Calculated properties

Crystal, Space group, System, experimental value, Method, Remark, Result
NbWMoSe6, "Cm, No. 8", biaxially strained by -1% in the (010) plane, -, r2SCAN+D3(BJ), -, a-axis length 12.77 angstrom; unit-cell parameter b 3.374 angstrom; lattice constant c 9.966 angstrom; volumetric mass density 7.626 g/cm^3; average nearest-neighbor distance 2.529 angstrom; min. Mo–1NN distance 2.529 angstrom
Bi2TeO6, "P2_1/c, No. 14", H interstitial (H_i), -, DD-RSH-CAM, further charges may be stable, E(+/-) - E_VBM 4.12 eV; E_CBM - E(+/-) 1.97 eV
PtGeSe3, "C2/m, No. 12", -, -, r2SCAN and r2SCAN+rVV10, -, high-frequency dielectric constant 8.61; ionic dielectric constant 0.90; refractive index 2.93; Δn 0.543; sub-gap reflectivity R 0.242; α_el 21.1 Å³ per formula unit
P-3m1 CaCd2As2(0001) on top of R-3m TlErS2(0001), -, -, -, r2SCAN+rVV10 with HSE06 band edges, 4f levels left out, VBO (film − the substrate) 0.03 eV; CBO (film − the substrate) -0.88 eV
Cu5ZnGe, "C2/c, No. 15", -, -, r2SCAN meta-GGA, -, imaginary dielectric function ε_2 (interband only) at 3 eV 11; imaginary dielectric function ε_2 (interband only) at 5 eV 6.8
KYHfTiO6, "F-43m, No. 216", in the unit cell of KLaHfTiO6, -, DFT (PBEsol), doubtful, orientationally averaged effective hole mass (harmonic average) 1.216 m0
HfP2Se6, "R3, No. 146", T = 600 K, -, r2SCAN+rVV10, -, median group velocity v_g of the heat carriers in the direction of maximum thermal conductivity 1.5 km s⁻¹; median lifetime of heat-carrying phonons along the direction of highest thermal conductivity 11 ps
F-43m ScNiSb(110) on P4_2/mnm TiO2(110), -, -, -, r2SCAN+rVV10, -, work of separation W_sep 1.15 J/m²; shortest film–substrate distance 2.00 angstrom; interface dipole potential -0.856 eV
Ag3Au12Sn, P4/mmm, -, -, r2SCAN meta-GGA, -, number of electrons in occupied 5p states per Sn atom 2.8; mean energy of the filled tin 5p states measured from the Fermi level -4.31 eV
Cm2CF2, P-3m1, -, -, r2SCAN meta-GGA, -, electric field gradient (EFG) V_zz at carbon nuclei -0.161 ×10²¹ V/m²; η_Q(C) 0.09; electric field gradient (EFG) V_zz at fluorine nuclei 0.46 ×10²¹ V/m²; η_Q(F) 0.07
Ba2FeSbO6, "Fm-3m, No. 225", -, -, r2SCAN+U, -, square root of the per-axis mean-square displacement (MSD) of Ba at 298 K 0.070 angstrom; square root of the per-axis mean-square displacement (MSD) of Fe at 298 K 0.066 angstrom; square root of the per-axis mean-square displacement (MSD) of Sb at 298 K 0.050 angstrom; square root of the per-axis mean-square displacement (MSD) of O at 298 K 0.080 angstrom
LiInTe2, "I-42d, No. 122", -, "band gap = 1.46 eV (chalcopyrite), band gap = 1.5 eV (tetragonal, direct), density = 4.87 g/cm³ (tetragonal)", HSE06+D3, -, calculated min. direct gap 2.47 eV; calculated band gap with SOC 2.16 eV; volumetric mass density 5.08 g/cm^3; energy above the convex hull of competing phases -23 meV atom⁻¹
KAuSeS, "Pmc2_1, No. 26", -, -, DFT (PBEsol), -, bulk modulus B_0 25 GPa
BaZn11Al, "C2/m, No. 12", -, -, r2SCAN meta-GGA, -, electric field gradient (EFG) V_zz at barium nuclei 4.45 ×10²¹ V/m²; η_Q(Ba) 0.16; magnitude of the Ba quadrupole coupling constant 25.4 MHz; highest NQR transition frequency for Ba 12.8 MHz; electric field gradient (EFG) V_zz at aluminum nuclei -0.65 ×10²¹ V/m²; η_Q(Al) 0.86
BaCr2VO6, "Cmc2_1, No. 36", -, -, r2SCAN+U, -, bulk modulus B_0 108 GPa
Ba3MnHf2O9, "P-3m1, No. 164", -, -, r2SCAN+U shifted to the HSE06 gap, -, direct-transition absorption onset at α = 1 × 10⁴ cm⁻¹ 3.75 eV; calculated optical absorption onset relative to E_g 0.18 eV; direct-transition absorption onset at α = 10 × 10⁴ cm⁻¹ 3.89 eV; direct optical absorption coefficient α at λ = 589 nm 0.00 per μm; maximum theoretical PV efficiency for a 0.5-micrometer-thick absorber (direct absorption only) 0.4 %
C, "Fd-3m, No. 227", substitutional Be complexed with substitutional P (Be_C–P_C), -, r2SCAN meta-GGA, -, "energy of the lowest-lying structure found with net charge -1 and pair distance 2.52 Å, referenced to the closest pair -0.45 eV; energy of the lowest-lying structure found with net charge -1 and pair distance 2.95 Å, referenced to the closest pair 0.13 eV; energy of the lowest-lying structure found with net charge -1 and pair distance 3.56 Å, referenced to the closest pair 0.49 eV"
LaRh(BO3)2, "R-3, No. 148", -, -, r2SCAN meta-GGA, -, electric field gradient (EFG) V_zz at boron nuclei 2.73 ×10²¹ V/m²; η_Q(B) 0.00; magnitude of the B quadrupole coupling constant 2.68 MHz; highest NQR transition frequency for B 1.34 MHz; electric field gradient (EFG) V_zz at oxygen nuclei 7.66 ×10²¹ V/m²; η_Q(O) 0.88
Ta5W, "P4/mmm, No. 123", -, -, r2SCAN meta-GGA, -, volume 17.6 Å^3/atom
Ba2V3O9 (21-1), "P2_1, No. 4", -, -, r2SCAN meta-GGA, may be polar, γ_surf 0.64 J/m²
MnNi6In, P4/mmm, -, -, r2SCAN meta-GGA, -, μ_0M 0.80 T; spin polarization at the Fermi level -26 %
Li2Cu2NpTe4, "C2/m, No. 12", -, -, r2SCAN+rVV10, -, average Li Bader charge 0.90 e; average Cu Bader charge 0.08 e; average Np Bader charge 1.61 e; average Te Bader charge -0.89 e
Cr3Fe4, "I4/mmm, No. 139", -, -, r2SCAN meta-GGA, -, density of electronic states at ε_F 1.00 per eV per atom
BeVSi2O6, C2/c, -, -, r2SCAN+U, -, density of states effective mass for electrons 0.52 m0; effective density of states for electrons at room temperature 9.4e+18 per cm³; spacing of the two lowest conduction bands in the spin channel of the CBM 0.58 eV; effective hole mass for density of states calculations 22 m0; 300 K effective density of valence-band states N_V 2.5e+21 per cm³; valence-band separation E_v1 − E_v2 within the VBM spin channel 0.05 eV